Calculated properties

| Crystal | Space group | Theory | Remark | Result |
|---|---|---|---|---|
| CaReBr6 | R-3, no. 148 | r²SCAN+rVV10 shifted to the HSE06 gap | - | calculated onset above band gap 0.12 eV; onset of direct absorption at 10 per μm 2.85 eV; direct absorption at 589 nm 0.00 per μm; efficiency of an ideal solar cell 0.5 μm thick by direct absorption 9.9 % |
| C8H22I4N2Pb | P2_1/c, no. 14 | r²SCAN shifted to the HSE06 gap + spin-orbit coupling | - | calculated onset above band gap 0.00 eV; onset of direct absorption at 10 per μm 2.87 eV; direct absorption at 589 nm 2.4 per μm; efficiency of an ideal solar cell 0.5 μm thick by direct absorption 20.1 % |
| Rb2HgGeBr6 | R-3, no. 148 | r²SCAN+rVV10 shifted to the HSE06 gap | - | calculated onset above band gap 0.94 eV; onset of direct absorption at 10 per μm 1.93 eV; direct absorption at 589 nm 50 per μm; efficiency of an ideal solar cell 0.5 μm thick by direct absorption 10.0 % |
| Rb7O2I3 | Cmmm | r²SCAN+rVV10 shifted to the HSE06 gap | - | calculated onset above band gap 0.34 eV; onset of direct absorption at 10 per μm 4.63 eV; direct absorption at 589 nm 0.52 per μm; efficiency of an ideal solar cell 0.5 μm thick by direct absorption 14.6 % |
| Ba2Cu2F7 | P-1, no. 2 | r²SCAN shifted to the HSE06 gap | - | calculated onset above band gap 0.01 eV; onset of direct absorption at 10 per μm 0.74 eV; direct absorption at 589 nm 0.025 per μm |
| Li8NbO6 | P-1 | r²SCAN shifted to the HSE06 gap | - | calculated onset above band gap 0.10 eV; onset of direct absorption at 10 per μm 6.08 eV; direct absorption at 589 nm 3.1 per μm; efficiency of an ideal solar cell 0.5 μm thick by direct absorption 13.2 % |
| BiNiSc2O6 | R3, no. 146 | r²SCAN+U shifted to the HSE06 gap | - | calculated onset above band gap 0.14 eV; onset of direct absorption at 10 per μm 1.24 eV; direct absorption at 589 nm 0.20 per μm; efficiency of an ideal solar cell 0.5 μm thick by direct absorption 15.8 % |
| MgIn2Se4 | P-1 | r²SCAN+rVV10 shifted to the HSE06 gap | - | calculated onset above band gap 0.23 eV; onset of direct absorption at 10 per μm 3.05 eV; direct absorption at 589 nm 1.6 per μm; efficiency of an ideal solar cell 0.5 μm thick by direct absorption 18.6 % |
| CuAsS2 | Pna2_1, no. 33 | r²SCAN shifted to the HSE06 gap | - | calculated onset above band gap 0.03 eV; onset of direct absorption at 10 per μm 1.82 eV; direct absorption at 589 nm 17 per μm; efficiency of an ideal solar cell 0.5 μm thick by direct absorption 31.8 % |
| K2BaRuO4 | I-4m2, no. 119 | r²SCAN shifted to the HSE06 gap | - | calculated onset above band gap 0.13 eV; onset of direct absorption at 10 per μm 3.67 eV; direct absorption at 589 nm 6.3 per μm; efficiency of an ideal solar cell 0.5 μm thick by direct absorption 19.0 % |
| Mn3PtS8 | R-3m | r²SCAN+rVV10 shifted to the HSE06 gap | - | calculated onset above band gap 0.36 eV; onset of direct absorption at 10 per μm 1.50 eV; direct absorption at 589 nm 39 per μm; efficiency of an ideal solar cell 0.5 μm thick by direct absorption 22.4 % |
| CsTlCo2Cl8 | P-1, no. 2 | r²SCAN+U+rVV10 shifted to the HSE06 gap | - | calculated onset above band gap 0.00 eV; onset of direct absorption at 10 per μm 2.07 eV; direct absorption at 589 nm 9.9 per μm; efficiency of an ideal solar cell 0.5 μm thick by direct absorption 22.0 % |
| Li4Tb3BiSe8 | R-3m | r²SCAN shifted to the HSE06 gap | 4f levels left out | calculated onset above band gap 0.35 eV; onset of direct absorption at 10 per μm 3.44 eV; direct absorption at 589 nm 0.00 per μm; efficiency of an ideal solar cell 0.5 μm thick by direct absorption 5.0 % |
| ScSbS3 | P2_1/m, no. 11 | r²SCAN+rVV10 shifted to the HSE06 gap | - | calculated onset above band gap 0.72 eV; onset of direct absorption at 10 per μm 2.68 eV; direct absorption at 589 nm 1.6 per μm; efficiency of an ideal solar cell 0.5 μm thick by direct absorption 13.9 % |
| Na3Ba3As2P | P-62m, no. 189 | r²SCAN+rVV10 shifted to the HSE06 gap | - | calculated onset above band gap 0.20 eV; onset of direct absorption at 10 per μm 2.24 eV; direct absorption at 589 nm 6.6 per μm; efficiency of an ideal solar cell 0.5 μm thick by direct absorption 26.7 % |
| Cu2FeCrO4 | P-3m1, no. 164 | r²SCAN+U shifted to the HSE06 gap | - | calculated onset above band gap 0.01 eV; onset of direct absorption at 10 per μm 2.58 eV; direct absorption at 589 nm 5.4 per μm; efficiency of an ideal solar cell 0.5 μm thick by direct absorption 27.4 % |
| AuSO4 | P-1, no. 2 | r²SCAN+rVV10 shifted to the HSE06 gap | - | calculated onset above band gap 0.01 eV; onset of direct absorption at 10 per μm 1.23 eV; efficiency of an ideal solar cell 0.5 μm thick by direct absorption 26.6 % |
| Te2Se | Pnnm | r²SCAN shifted to the HSE06 gap + spin-orbit coupling | - | calculated onset above band gap 0.51 eV; onset of direct absorption at 10 per μm 1.22 eV; direct absorption at 589 nm 66 per μm; efficiency of an ideal solar cell 0.5 μm thick by direct absorption 7.2 % |
| NaCuIn2S4 | I-4, no. 82 | r²SCAN shifted to the HSE06 gap | - | calculated onset above band gap 0.09 eV; onset of direct absorption at 10 per μm 2.91 eV; direct absorption at 589 nm 4.6 per μm; efficiency of an ideal solar cell 0.5 μm thick by direct absorption 25.3 % |
| Sr2AgBiO6 | P21/c | r²SCAN shifted to the HSE06 gap | - | calculated onset above band gap 0.21 eV; onset of direct absorption at 10 per μm 2.91 eV; direct absorption at 589 nm 0.00 per μm; efficiency of an ideal solar cell 0.5 μm thick by direct absorption 9.5 % |
| Ac3Cu2AlO9 | P-3m1, no. 164 | r²SCAN shifted to the HSE06 gap | - | calculated onset above band gap 0.24 eV; onset of direct absorption at 10 per μm 2.29 eV; direct absorption at 589 nm 2.2 per μm; efficiency of an ideal solar cell 0.5 μm thick by direct absorption 18.6 % |
| YCu3Te3 | R-3, no. 148 | r²SCAN shifted to the HSE06 gap | - | calculated onset above band gap 0.55 eV; onset of direct absorption at 10 per μm 2.15 eV; direct absorption at 589 nm 7.2 per μm; efficiency of an ideal solar cell 0.5 μm thick by direct absorption 16.8 % |
| WMoSe2S2 | P-6m2 | r²SCAN+rVV10 shifted to the HSE06 gap | - | calculated onset above band gap 0.75 eV; onset of direct absorption at 10 per μm 2.13 eV; efficiency of an ideal solar cell 0.5 μm thick by direct absorption 13.9 % |
| LiAc2WO6 | P2_1/c, no. 14 | r²SCAN+U shifted to the HSE06 gap | - | calculated onset above band gap 0.11 eV; onset of direct absorption at 10 per μm 4.28 eV; direct absorption at 589 nm 0.90 per μm; efficiency of an ideal solar cell 0.5 μm thick by direct absorption 16.9 % |
| Cs2NpSe3 | C2/m, no. 12 | r²SCAN+rVV10 shifted to the HSE06 gap | - | calculated onset above band gap 0.06 eV; onset of direct absorption at 10 per μm 2.42 eV; direct absorption at 589 nm 0.97 per μm; efficiency of an ideal solar cell 0.5 μm thick by direct absorption 20.0 % |
| BiIn3Se6 | P2_1/m, no. 11 | r²SCAN+rVV10 shifted to the HSE06 gap | - | calculated onset above band gap 0.26 eV; onset of direct absorption at 10 per μm 2.29 eV; direct absorption at 589 nm 4.5 per μm; efficiency of an ideal solar cell 0.5 μm thick by direct absorption 22.3 % |
| CsHgBr | Fmmm | r²SCAN+rVV10 shifted to the HSE06 gap | - | calculated onset above band gap 1.24 eV; onset of direct absorption at 10 per μm 3.00 eV; direct absorption at 589 nm 0.00 per μm; efficiency of an ideal solar cell 0.5 μm thick by direct absorption 5.7 % |
| RbSnSeS2 | P-1, no. 2 | r²SCAN+rVV10 shifted to the HSE06 gap | - | calculated onset above band gap 0.29 eV; onset of direct absorption at 10 per μm 3.08 eV; direct absorption at 589 nm 0.00 per μm; efficiency of an ideal solar cell 0.5 μm thick by direct absorption 10.2 % |
| Na3ThTi2Te6 | C2/m, no. 12 | r²SCAN+rVV10 shifted to the HSE06 gap | - | calculated onset above band gap 0.17 eV; onset of direct absorption at 10 per μm 1.04 eV; direct absorption at 589 nm 1.7 per μm; efficiency of an ideal solar cell 0.5 μm thick by direct absorption 21.6 % |
| BiMnAlO5 | Pbam, no. 55 | r²SCAN+U shifted to the HSE06 gap | - | calculated onset above band gap 0.46 eV; onset of direct absorption at 10 per μm 3.64 eV; direct absorption at 589 nm 0.00 per μm; efficiency of an ideal solar cell 0.5 μm thick by direct absorption 9.6 % |
| BaFe2OS2 | Pmmn, no. 59 | r²SCAN shifted to the HSE06 gap | - | calculated onset above band gap 0.02 eV; onset of direct absorption at 10 per μm 2.55 eV; direct absorption at 589 nm 0.00 per μm; efficiency of an ideal solar cell 0.5 μm thick by direct absorption 12.3 % |
| TlYSeS | P-6m2, no. 187 | r²SCAN+rVV10 shifted to the HSE06 gap | - | calculated onset above band gap 1.38 eV; onset of direct absorption at 10 per μm 3.56 eV; direct absorption at 589 nm 0.00 per μm; efficiency of an ideal solar cell 0.5 μm thick by direct absorption 1.5 % |